Task: estimate the v2-sregTM result for a (100)-oriented surface of orthorhombic gallium bismuth oxide GaBiO4 (Cmmm, orthorhombic) (9.9 Å film).
Answer: vacuum work function 7.1 eV

Task: estimate the HSE06 + SOC result for holes in cubic Zn4Se3S (P-43m, cubic).
Answer: Seebeck coefficient α for a doping density of 1e+18/cm³ at 300 K 502 μV/K, Seebeck coefficient α for a doping density of 1e+19/cm³ at 300 K 307 μV/K, Seebeck coefficient α for a doping density of 1e+20/cm³ at 300 K 135 μV/K and Seebeck coefficient α for a doping density of 1e+21/cm³ at 300 K 47 μV/K

Q: What does BLYP give for hexagonal titanium tungsten indium carbide TiWInC (P-6m2, hexagonal)?
A: The formation enthalpy is -0.3 eV/atom.

Q: What does r2SCAN+rVV10 give for KCl (100) [Fm-3m] deposited on AgAlTe2 (110) [I-42d]?
A: The interfacial work of separation is 0.221 J/m^2, the minimum interfacial distance is 2.23 Å and the interface dipole potential is -1.05 eV.

Task: estimate the hybrid DFT (HSE06) result for orthorhombic SrS3 (strontium trisulfide) (Aea2, orthorhombic).
Answer: ε_∞ 4.59, n 2.14, n_max − n_min 0.086, below-bandgap Fresnel reflectance 0.132 and electronic contribution to the polarizability 12.8 Å³ per formula unit

Task: estimate the r2SCAN+U+rVV10 result for Mn7Sb10O18Br8 (P-1).
Answer: area-normalized exfoliation energy 18.1 meV Å⁻²

Task: estimate the DFT (r2SCAN) result for tetragonal La2O2Te (lanthanum oxytelluride) (I4/mmm, tetragonal) (remark: another defect is cheaper).
Answer: E_form of the lowest-energy stoichiometric antisite pair 12.95 eV

Task: estimate the r2SCAN with HSE06 band edges result for a nitrogen-for-sulfur substitution in shandite SnInCo3S2.
Answer: (0/+) donor level above the valence band 0.23 eV, (0/+) donor level below the conduction band 0.49 eV, (-/0) acceptor level above the valence band 0.47 eV and (-/0) acceptor level below the conduction band 0.25 eV

Task: estimate the DFT (r2SCAN) result for pyrite-type SnN2 (at 300 K).
Answer: median mean free path (MFP) of heat-conducting phonons 250 nm, thermal-conductivity-weighted median phonon group velocity 4.4 km s⁻¹ and κ-weighted median phonon relaxation time 57 ps

Task: estimate the DFT (r2SCAN) result for tetragonal Bi2LuO4Cl (P4/mmm, tetragonal).
Answer: rms atomic displacement of lutetium per Cartesian direction at 0 K 0.031 Å, rms atomic displacement of bismuth per Cartesian direction at 0 K 0.029 Å, rms atomic displacement of oxygen per Cartesian direction at 0 K 0.055 Å and rms atomic displacement of chlorine per Cartesian direction at 0 K 0.064 Å

Q: What does DFT (r2SCAN) give for orthorhombic lead thulium copper selenide PbTmCuSe3 (Pnma, orthorhombic)?
A: The number of 4p electrons per selenium atom in filled states is 4.7 and the DOS-weighted average of E − E_VBM over occupied Se 4p states is -2.84 eV.

Q: What does r2SCAN+U and HSE06 give for monoclinic barium molybdenum fluoride BaMoF5 (C2/c, monoclinic)?
A: The maximum polar LO phonon wavenumber is 597 1/cm.

Task: estimate the r2SCAN+U result for cubic rubidium cadmium nickel fluoride Rb2CdNiF6 (Fm-3m, cubic).
Answer: average Bader charge of Rb 0.91 e, average Bader charge of Cd 1.50 e, average Bader charge of Ni 1.50 e and average Bader charge of F -0.80 e

Task: estimate the MACE-MPA-0 (machine-learned potential) result for tetragonal titanium vanadium silicide TiVSi (P4/nmm, tetragonal) (+2% uniaxial strain along [100], other dimensions held).
Answer: lowest zone-centre optic mode frequency (negative when imaginary) 147.4 1/cm

Q: What does r2SCAN+U+rVV10 give for K2Fe2Cl7 (C2/m)?
A: The formation enthalpy is -1.5 eV/atom.

Q: What does DFT (r2SCAN) give for HoCoGa (Pnma)?
A: The V/N is 18 Å³/atom.

Q: What does DFT (r2SCAN) give for monoclinic strontium platinum phosphide SrPt4P6 (C2/c, monoclinic)?
A: The distance to the convex hull is 0.0 meV atom⁻¹, the cohesion energy is 5.01 eV/atom, the D_calc is 9.15 g/cm^3 and the formation energy per atom including spin-orbit coupling is -0.914 eV/atom.

Q: What does hybrid DFT (HSE06) give for Ag3POS3 (Cm)?
A: The D_calc is 4.628 g/cm^3, the mean NN distance is 2.087 Å, the unit cell dimension a is 8.715 Å, the b-axis length is 7.622 Å, the c lattice constant is 6.674 Å and the β (conventional cell) is 130.9 degrees.

Task: estimate the revTPSS result for trigonal intermetallic HfZr3In2 (P-3m1, trigonal).
Answer: density of electronic states g(E) within roughly 0.4 eV on either side of the Fermi level 1.036 states/eV per atom

Q: What does DFT (r2SCAN) give for kurgantaite (SrCaB5O9Cl·H2O) (remark: signs depend on the cell's orientation)?
A: The piezo coefficient d21 is -9.5 pC/N, the piezo coefficient d22 is 9.3 pC/N, the piezo coefficient d23 is -4.6 pC/N, the piezo coefficient d24 is 5.7 pC/N, the piezo coefficient d25 is 1.4 pC/N and the piezo coefficient d26 is 2.9 pC/N.

Q: What does r2SCAN+rVV10 give for CaMgTe2 (R-3m)?
A: The D_calc is 4.59 g/cm^3, the signed distance to the hull of all other phases (positive above) is 37 meV atom⁻¹ and the cohesion energy is 3.69 eV/atom.

Task: estimate the DFT (r2SCAN) result for trigonal potassium thallium chromium oxide K3TlCr2O8 (P-3m1, trigonal).
Answer: average Bader charge of K 0.89 e, average Bader charge of Tl 0.84 e, average Bader charge of Cr 2.16 e and average Bader charge of O -0.98 e

Q: What does DFT (r2SCAN) give for orthorhombic yttrium copper germanide Y2CuGe6 (Amm2, orthorhombic)?
A: The ρλ along the worst axis is 36.6 ×10⁻¹⁶ Ω m².

Task: estimate the DFT (LDA) result for a (10-10)-oriented surface of hexagonal intermetallic Nb2Co3Sn (P63/mmc, hexagonal) (12.9 Å film).
Answer: density of electronic states g(E) within roughly 0.2 eV on either side of the Fermi level 1.314 states/eV per atom